[PBE] cubic perovskite lithium metatantalate: unit cell volume = 61.72 Å³, number of formula units Z = 1
[r²SCAN] AcRhGe3 in Pm-3n: unit cell volume (40 atoms) = 817.6 Å³, volume per atom = 20.44 Å³
[PET-MAD-S 1.6 (machine-learned potential)] KTlH2Cl4 in I422: unit cell volume = 386.6 Å³, number of atoms in the cell = 16
[r²SCAN] La4CNCl2 in P2/m: unit cell volume = 182.4 Å³, number of formula units Z = 1
[r²SCAN] HfCoIrIn intermetallic in F-43m: unit cell volume = 260.6 Å³, number of atoms in the cell = 16
[PET-OMat-S (machine-learned potential)] RbZnAs in P63/mmc: unit cell volume (6 atoms) = 177.3 Å³, volume per atom = 29.55 Å³
[r2SCAN+rVV10] AcBi2 intermetallic in C2/m: unit cell volume (Z = 4) = 416.3 Å³, volume per atom = 34.69 Å³
[rev-vdW-DF2] Rb2Sn2Cl3I3 in Pmmm: unit cell volume = 421.7 Å³, number of formula units Z = 1
[revPBE+D3] B1 rubidium fluoride: unit cell volume = 190.2 Å³, number of formula units Z = 4
[r²SCAN] Ti3Mn in Immm: unit cell volume = 121.2 Å³, number of atoms in the cell = 8
[HSEsol] C15 PuNi2: unit cell volume = 351.8 Å³, number of atoms in the cell = 24, volume per atom = 14.66 Å³
[PBE] YPd intermetallic in Pm-3m: unit cell volume = 43.50 Å³, number of formula units Z = 1
[PBEsol] Cs2K3NaH4Br2 in Amm2: unit cell volume = 753.6 Å³, number of formula units Z = 2, volume per atom = 31.40 Å³
[r²SCAN] Ba2B4Se13 in P21/c: unit cell volume = 1936 Å³, number of formula units Z = 4
[PBE] Mg2TiSiO6 in R3: unit cell volume (hexagonal axes) = 297.1 Å³, number of formula units Z = 3
[r²SCAN] Li2AlGaI8 in C2: unit cell volume = 991.1 Å³, number of atoms in the cell = 24, volume per atom = 41.30 Å³